KFePtO4 [P21/m], temperature: 300 / r²SCAN+U / four-phonon contribution to the total scattering rate of heat-carrying phonons at 300 K (BTE, r2SCAN+U): 9.7 % / r2SCAN+U BTE phonon MFP at 50% thermal conductivity accumulation at 300 K: 31.0 nm